First-principles data

Sc3Cu2Al (P4/mmm) was studied in r2SCAN-L, where its average DOS within approximately ±0.2 eV of the Fermi level equals 0.632 states/eV per atom.
Ag₂HgSnSe₂S₂ (C2) (carriers: holes) was studied in HSE06, where its HSE06 hole effective mass along the lightest direction equals 0.75 mₑ, its maximum effective mass of holes over all directions with the HSE06 hybrid functional equals 1.04 mₑ, its assured DOS mass m_d* for holes from HSE06 equals 0.80 mₑ, its HSE06 hole complexity factor equals 0.9, its assured N_v*K* for holes (HSE06) equals 0.9 and its minimum vertical separation between the two highest valence bands near the VBM (HSE06) equals 0.07 eV.
Within r2SCAN+U, KRa₂Ni₂F₉ (R3m) is found to have a conduction-band density-of-states effective mass of 11 mₑ, an effective density of states for electrons at T = 300 K of 9.3e+20 cm⁻³, a CB1–CB2 separation within the CBM spin channel of 0.06 eV, an energy distance to the bottom of the conduction band of opposite spin of 0.07 eV, a density-of-states mass m_d* for holes of 30 mₑ and a 300 K effective density of valence-band states N_V of 4e+21 cm⁻³.
WMoRhIr (Pmmm) was studied in r2SCAN, where its formation enthalpy equals -0.2 eV atom⁻¹.
Within r2SCAN, CeCdTl (P6₃/mmc) is found to have a N(E_F) of 0.53 per eV per atom.
Within HSE06, BaSrGeTe5 (P1) is found to have an average DOS within approximately ±0.4 eV of the Fermi level of 0.097 states/eV per atom.
C₁₄H₁₅NOS (Pc) was studied in r2SCAN+rVV10, where its E_above_hull equals 151 meV/atom, its cohesive energy equals 4.91 eV atom⁻¹ and its volumetric mass density equals 1.36 g/cm³.
The (010) facet of lithium metagallate (LiGaO₂) (Pna2₁) (LiGaO₂-terminated, with LiGaO₂ beneath, from the bulk band edges) was studied in r2SCAN, where its surface ionization potential (IP) equals 7.2 eV.
Within r2SCAN, CuGe3P4 (Pmn21) is found to have a PDOS(E_F) of copper 3d orbitals per eV per atom of Cu of 0.026, a PDOS(E_F) of germanium 4s orbitals per eV per atom of Ge of 0.064, a PDOS(E_F) of germanium 4p orbitals per eV per atom of Ge of 0.091 and a PDOS(E_F) of phosphorus 3p orbitals per eV per atom of P of 0.086.
Y(CN₂)F (P2₁/m) was studied in r2SCAN, where its E_above_hull equals 12 meV/atom, its cohesive energy equals 6.31 eV atom⁻¹ and its volumetric mass density equals 4.04 g/cm³.
Y₃Mg₄Ni₄ (Immm) was studied in r2SCAN, where its spectral reflectance R(λ) at 450 nm equals 63 %, its spectral reflectance R(λ) at 550 nm equals 59 %, its spectral reflectance R(λ) at 633 nm equals 63 % and its spectral reflectance R(λ) at 650 nm equals 64 %.
Within r2SCAN, YPtGe2 (Cmcm) is found to have an avg. Bader charge (Y) of 1.77 e, an avg. Bader charge (Pt) of -1.43 e and an avg. Bader charge (Ge) of -0.17 e.
the (0001) KCu₃Te₃ surface (R3̄) was studied in r2SCAN, where its vacuum work function equals 1.5 eV.
Within r2SCAN, Ba2BiAs5 (Cm) is found to have a volumetric mass density of 6.016 g/cm³, an average distance from each atom to its closest neighbor of 2.711 Å, an a-axis lattice constant of 10.37 Å, a unit cell dimension b of 8.015 Å, a c-axis lattice parameter of 6.187 Å and a cell angle beta (conventional cell) of 112.8 deg.
Within r2SCAN and r2SCAN+rVV10, cadmium telluromolybdate (CdMoTeO₆) (P4̄2₁m) is found to have a highest polar LO phonon frequency of 974 cm^-1.
potassium hexachlorotellurate(IV) (K₂TeCl₆) (P2₁/c) was studied in r2SCAN and r2SCAN+rVV10, where its low-frequency dielectric constant equals 7.
Ba₂Au₆GaSi₂ (R3̄m) was studied in r2SCAN, where its ε′(633 nm) equals -2.6 and its imaginary part of the dielectric constant at a wavelength of 633 nm equals 15.
Within r2SCAN, NaAs (P2₁/c) is found to have a bulk/shear modulus ratio of 1.80, a speed of sound (longitudinal) of 3.77 km s⁻¹, a transverse elastic wave velocity v_t of 2.13 km s⁻¹, a mean acoustic wave velocity of 2.37 km s⁻¹, a Debye temperature θ_D of 247 K and an amorphous limit of the lattice thermal conductivity of 0.55 W/mK.
Within PBEsol, Y₃PtAl₃Si₂ (P6̄2m) is found to have a formation enthalpy of -0.9 eV atom⁻¹.
Within PBEsol, Sc₄GaAs₅ (Imm2) is found to have a frequency of the lowest Γ-point optical mode (negative values denote imaginary frequencies) of 22.44 cm^-1.
Within r2SCAN, CaYNi₂In₄ (Amm2) is found to have an Y 4d electron count per atom (filled states) of 2.1, an E_F-referenced center of mass of the occupied Y 4d partial DOS of -2.23 eV, a Ni 3d electron count per atom (filled states) of 8.9, an E_F-referenced center of mass of the occupied Ni 3d partial DOS of -1.62 eV, an In 5s electron count per atom (filled states) of 1.2 and an E_F-referenced center of mass of the occupied In 5s partial DOS of -5.86 eV.
Within r2SCAN+U, Mg₄NiO₅ (C2/m) (600 K) is found to have an a-axis κ_ph within one 100 nm crystallite of 7.7 W/mK, a phonon thermal conductivity in the b direction inside one 100 nm grain of 10 W/mK and a phonon thermal conductivity in the c direction inside one 100 nm grain of 7.0 W/mK.
Within r2SCAN, MgAs₂ (I4₁22) (600 K) is found to have a frequency below which phonons contribute 50% of κ_L in 100 nm grains of 54 cm^-1 and a frequency below which phonons contribute 90% of κ_L in 100 nm grains of 143 cm^-1.
Within r2SCAN, Tb₃SbO₇ (Cmcm) is found to have a formation enthalpy of -3.3 eV atom⁻¹.
Na₄FePtO₆ (C2) (300 K) was studied in r2SCAN+U, where its a-axis κ_ph within one 100 nm crystallite equals 4.5 W/mK, its phonon thermal conductivity in the b direction inside one 100 nm grain equals 4.1 W/mK and its phonon thermal conductivity in the c direction inside one 100 nm grain equals 2.9 W/mK.
K₂Hg₂(SO₃)Cl₄ (P2₁/m) was studied in r2SCAN, where its single-crystal elastic constant C46 equals -0.6 GPa.
Tm₅Ir₂ (C2/c) was studied in r2SCAN, where its average Bader volume per Tm atom equals 20.0 Å³ and its average Bader volume per Ir atom equals 36.3 Å³.
Within DD-RSH-CAM, Sb vacancy in K2AgSb3O9 (Pn-3) is found to have a (1+/0) level relative to the valence band maximum of 1.09 eV, a (1+/0) level's depth below the conduction band minimum of 3.82 eV, a (2−/3−) level relative to the valence band maximum of 4.57 eV and a (2−/3−) level's depth below the conduction band minimum of 0.33 eV.
A random alloy of Sr2V0.5Ti0.5O4 (I4/mmm) was studied in r2SCAN+U, where its ΔH_mix equals -1.9 meV/atom, its regular-solution coefficient of the mixing energy equals -0.054 eV per shared site, its spin magnetisation per atom equals 0.00 Bohr magnetons per atom, its volumetric mass density equals 5.08 g/cm³ and its departure of the cell volume from Vegard's law (positive if larger) equals 0.0 %.
Within DD-RSH-CAM, an Al atom occupying a Mg lattice site (Al_Mg) in ordered Mg₀.₅Zn₀.₅Te (I4̄2d) is found to have a (1+/1−) level relative to the valence band maximum of 2.76 eV and a (1+/1−) level's depth below the conduction band minimum of 0.60 eV.
Within r2SCAN, Mg2YSi2 (P4/mmm) (-0.8% biaxial strain in the (001) plane) is found to have an average DOS within approximately ±0.2 eV of the Fermi level of 0.320 states/eV per atom, a total energy per atom referenced to zero strain of 1.387 meV/atom and a ⟨σ_∥⟩ (tension positive) of -1.414 GPa.
Sr₃Nd₂UAs₆ (C2/m) was studied in r2SCAN+rVV10, where its hole eff. mass (4° from bc-plane normal) equals 0.69 mₑ, its m*_h,b equals 1.5 mₑ and its hole mass 4° off the c-axis equals 1.8 mₑ.